Task: estimate the r2SCAN+rVV10 result for ZnWS4 in I-4, #82.
Answer: unit cell volume 286.0 Å³ and number of atoms in the cell 12

Task: estimate the r2SCAN meta-GGA result for Zn4CrSn3P16O48 in P1, #1.
Answer: unit cell volume (72 atoms) 945.4 Å³